Calculated properties

[r2SCAN meta-GGA] Sc-Cu-Zn compound ScCu5Zn7 [Imm2, no. 44]: zz component of the Sc electric-field-gradient tensor in its principal axis system = 0.80 ×10²¹ V/m², η_Q(Sc) = 0.11, Sc NQCC (absolute value) = 4.26 MHz, highest Sc NQR frequency = 0.912 MHz
[r2SCAN meta-GGA] Ca-Ru-Ga compound Ca2Ru5Ga9 [I4/mmm, no. 139]: shortest Ru–Ga distance = 2.41 Å, shortest Ca–Ga distance = 2.96 Å
[r²SCAN+rVV10] Mo(110)/NiAl(110): work of separation = 4.29 J/m2, shortest film–substrate distance = 2.58 Å, contact potential difference V_CPD = -0.418 eV
[PET-OMat-S (machine-learned potential)] Ti-Pd-Hg compound TiPdHg2 [P4/mmm, no. 123] (remark: not the ground state): mean atomic volume = 18.8 Å3/atom
[r²SCAN+rVV10] InNbTeO5(TeO3) [Pca21, no. 29]: computed electronic band gap = 2.96 eV
[r2SCAN meta-GGA] Y-Mg-In compound YMg3In2 [C2/m, no. 12]: C46 = 0.5 GPa
[GFN1-xTB (tight binding)] B8 AlAs, +1% biaxial strain parallel to (0001) (remark: doubtful: it relaxed to a cell whose proportions differ from the given one's by over 8%): strain energy = 1.318 meV atom⁻¹, mean in-plane normal stress in the tension-positive convention = 1.480 GPa
[a dielectric-dependent hybrid + spin-orbit coupling] AgNbO3/PbGe0.25Hf0.75O3 interface, coherently strained to (001)-oriented PbGe0.25Hf0.75O3: barrier height for holes going from AgNbO3 to PbGe0.25Hf0.75O3 = 0.0416 eV, computed band gap E_g of AgNbO3 = 2.20 eV, computed band gap E_g of PbGe0.25Hf0.75O3 = 3.19 eV
[DFT (PBEsol)] iron tin silicide (Fe2SnSi) [P4/mmm, no. 123], in the Fe2GaSi lattice: bulk elastic modulus = 365 GPa
[r²SCAN+rVV10] Sr2CaP4 [Fdd2]: avg. Bader charge (Sr) = 1.42 e, avg. Bader charge (Ca) = 1.44 e, avg. Bader charge (P) = -1.07 e
[HSE06 + spin-orbit coupling] Sr-Ca-Zn-Bi compound SrCaZnBi2 [Cmc21, no. 36]: intrinsic c-axis thermopower at room temperature = 39 μV/K, intrinsic c-axis thermopower at 600 K = 48 μV/K, intrinsic c-axis thermopower at 900 K = 49 μV/K
[r²SCAN+rVV10] RbCdBr3 [Pnma], (001) surface, ending in Br over Cd, from the bulk band edges: surface ionization potential = 7.29 eV
[r2SCAN meta-GGA] MgRu2B2 [P4/mbm]: wavelength at the reflectance minimum = 420 nm, reflectance at the dip = 33 %
[CAM-B3LYP] mixed-valence perovskite CsAuBr3, structure relaxed with r2SCAN+rVV10: computed E_g^dir = 2.85 eV; vs experimental value: optical gap 1.6 eV (distorted perovskite, optical reflectivity)
[r2SCAN meta-GGA] MnFeZn2 [Cmmm]: shortest Mn–Fe distance = 2.62 Å, Zn–Zn nearest-neighbor distance = 2.62 Å
[r²SCAN+rVV10] Cu3(PO4)2 [P-1, no. 2]: E_f = -1.71 eV/atom; vs experimental value: formation enthalpy -2231.4 kJ/mol (298 K)